DFT results

Task: estimate the r²SCAN result for K<sub>2</sub>LiRuH<sub>6</sub> (P-3m1, #164).
Answer: atomic volume 14 Å3/atom

Task: estimate the r²SCAN result for Nd<sub>5</sub>Ge<sub>3</sub>C (P6<sub>3</sub>/mcm, #193).
Answer: average interband ε₂ between 800 and 2500 nm 22

Q: What does r²SCAN give for SrPu<sub>2</sub>H<sub>8</sub> (C2/m, #12)?
A: The formation energy from the elements is -0.6 eV per atom.

Task: estimate the r2SCAN+rVV10 with HSE06 band edges result for ZnTe(110) on a GaSb(110) substrate.
Answer: valence band discontinuity ΔE<sub>v</sub> (positive if higher in ZnTe) -0.773 eV and conduction band discontinuity ΔE<sub>c</sub> (positive if higher in ZnTe) 0.647 eV
In the lab, the interface of GaSb with ZnTe shows a valence band offset of 0.34 eV (in size, crystalline ZnTe on GaSb(110), photoemission) and a conduction band offset of 1.25 eV (ZnTe's edge is the higher, (110) face, crystalline ZnTe on GaSb(110), photoemission).

Task: estimate the r²SCAN result for RbBa2IO6 (R-3).
Answer: magnetic moment 0.0 μB/atom

Q: What does r²SCAN give for a dilute In solute in Ti5NiSb3 (P63/mcm) (remark: it replaces Ni)?
A: The solution energy at the solubility limit is 0.22 eV and the misfit volume ΔV is 11.7 Å³ per solute atom.

Task: estimate the r2SCAN+DMFT at 600 K with a fixed double counting result for C14 ZrFe2 (P63/mmc).
Answer: magnetic-ion character at the poorer band edge in DMFT, set to 0 if gapless or if a wide band determines the gap 0.00 % and site-averaged persistent magnetic moment μ_Fe in DMFT 0.79 μB

Q: What does GGA-PBEsol give for La<sub>3</sub>Ge (Pm-3m, #221) (on the lattice of La3Sn)?
A: The electronic DOS in a window of about ±0.2 eV centered on the Fermi energy is 1.309 states/eV per atom, the direction-averaged Drude plasma frequency is 4.379 eV and the bulk resistivity × MFP, directional mean is 10.44 10⁻¹⁶ Ω m².

Q: What does HSE give for Sb(SH)S (Pnma, #62)?
A: The calculated smallest valence-to-conduction band separation at the same k-point is 2.72 eV.

Q: What does r2SCAN with HSE06 band edges give for a vacancy on the Ga sublattice in Ag<sub>2</sub>GaAlO<sub>4</sub> (P-3m1, #164) (remark: further charges may be stable)?
A: The (-2/+1) defect level above the top of the valence band is 0.52 eV, the (-2/+1) defect level below the bottom of the conduction band is 1.90 eV, the (-3/-2) defect level above the top of the valence band is 1.27 eV and the (-3/-2) defect level below the bottom of the conduction band is 1.16 eV.

Task: estimate the r²SCAN result for Li<sub>2</sub>TlPuO<sub>6</sub> (R3, #146).
Answer: separation of the two highest valence bands in the VBM spin channel 0.06 eV

Task: estimate the HSE result for TiGe<sub>2</sub> (titanium digermanide) (I4/mmm, #139).
Answer: lowest zone-center optical phonon frequency (negative if imaginary) 121.6 1/cm

Q: What does r2SCAN+U+rVV10 give for O1-NiO2 (P-3m1) (at 600 K)?
A: The phononic part of the thermal conductivity for heat flow along the crystallographic a axis is 180 W m⁻¹ K⁻¹, the κ<sub>L</sub>,b is 180 W m⁻¹ K⁻¹ and the lattice part of the thermal conductivity along c is 2.7 W m⁻¹ K⁻¹.

Task: estimate the r²SCAN result for SrVO3F (P-62m).
Answer: atomic volume 15 Å3/atom

Task: estimate the AM05 result for LiTiRhPb (F-43m).
Answer: atomic volume 16 Å3/atom

Q: What does r2SCAN + SOC give for electron transport in MoCoB (Pnma, #62) (remark: The undoped crystal's own electrons and holes change the coefficient by 10 μV/K or more up to 10²¹ per cm³ at 300 K, up to 10²¹ at 600 K and up to 10²¹ at 900 K, and the second set's often at heavier doping and lower temperature too. Those values, of which some even have their sign reversed, hang on the overlap, and on giving electrons and holes the same relaxation time. r2SCAN can close a real gap. HSE06 gives these bands no gap)?
A: The maximum S²σ/τ at 300 K is 0.41 ×10¹⁰ W/(m K² s), the maximum S²σ/τ at 600 K is 0.49 ×10¹⁰ W/(m K² s) and the maximum S²σ/τ at 900 K is 0.51 ×10¹⁰ W/(m K² s).